{"formula": "monoclinic Au3 Li5 O12 Ti4", "sg": "C2/m, monoclinic", "xc": "HSE06", "enthalpy of formation [eV/atom]": -2.30}
{"formula": "MgFe2NiC", "sg": "P4/mmm", "xc": "r²SCAN", "enthalpy of formation [eV/atom]": 0.05}